Compound & Symmetry & Functional & Result \\
\hline
Cu & Fm3̄m, #225 & EAM (force field) & unit cell volume 47.24 Å³; number of atoms in the cell 4 \\
TeSeO & P1̄, #2 & r2SCAN+rVV10 & volume of the unit cell 277.6 Å³; number of formula units Z 4 \\